Calculated properties

Q: What does QSGW with the vertex give for monoclinic Na3Mg4CdOF11 (Pm)?
A: The band gap by QSGW with the vertex is 7.72 eV and the least direct gap by QSGW with the vertex is 7.74 eV.